Calculated properties

We ran HSE06 on the (100) surface of C4H14F2N2O10P2U2 [P-1, triclinic] (terminated by O over a half layer of F and H, from the bulk band edges) and found that its surface IP is 8.52 eV. When the (010) surface of silver iron fluoride (Ag3FeF8) [P1, triclinic] (terminated by F over AgF, from the bulk band edges) is calculated with HSE06, the surface IP is 8.11 eV. We ran HSE06 on the (21-34) surface of MgHfN2 [R-3m] (ending in MgHfN2 over MgHfN2, from the bulk band edges) and found that its surface IP is 4.76 eV. When the (-211) surface of lanthanum lutetium silver oxide (La7LuAg8O16) [P-1, triclinic] is calculated with r²SCAN, the surface IP is 4.86 eV. When the (210) surface of luzonite-type InGa3P4 [P-43m, cubic] (terminated by P over 2 Ga, from the bulk band edges) is calculated with HSE06, the surface IP is 5.39 eV. We ran PBEsol on the (311) surface of alpha-CaF2 (thickness t = 8.2 Å) and found that its surface IP is 7.05 eV. Measurements on CaF2 (Fm-3m) find a surface ionisation energy of 11.96 eV (printed as work function, Fermi energy plus half the gap). When a (010) slab of LaPTe (thickness: approx. 8 Å, indexing: ordered cell) is calculated with r²SCAN, the IP is 4.55 eV. When the (110) surface of alumotantite (AlTaO4) (terminated by O over Al, from the bulk band edges) is calculated with HSE06, the surface IP is 8.60 eV. When the (001) surface of aluminum vanadium oxide (AlV3O9) [C2/c, monoclinic] (terminated by a half layer of AlO over O, from the bulk band edges) is calculated with r²SCAN, the surface IP is 8.28 eV. When the (100) surface of strontium zirconium oxide (Sr6ZrO8) [Fm-3m, cubic] (terminated by O over Sr4O2, from the bulk band edges) is calculated with HSE06, the surface IP is 4.88 eV. When the (010) surface of strontium bismuth fluoride (SrBiF5) [C2/c, monoclinic] (thickness t = 8.0 Å) is calculated with WC, the surface IP is 6.23 eV. We ran r²SCAN on the (100) surface of spurrite Ca5Si2O8(CO3) (terminated by 2 O over Ca, from the bulk band edges) and found that its surface IP is 7.41 eV. We ran HSE06 on the (112) surface of rubidium rhenium oxide (RbReO4) [I41/a, tetragonal] (terminated by O over O and O, from the bulk band edges) and found that its surface IP is 8.74 eV. When the (100) surface of hafnium tin sulfide (HfSnS3) [P21/c, monoclinic] is calculated with r²SCAN, the surface IP is 5.37 eV. We ran r2SCAN+U+rVV10 on the (10-11) surface of cesium nickel iodide (CsNiI3) [P63/mmc, hexagonal] (terminated by a half layer of I over Ni, from the bulk band edges) and found that its surface IP is 6.51 eV. We ran HSE06 on the (132) surface of Mg2CdS3 [Fdd2] (ending in Mg2CdS3 over Mg2CdS3, from the bulk band edges) and found that its surface IP is 7.04 eV.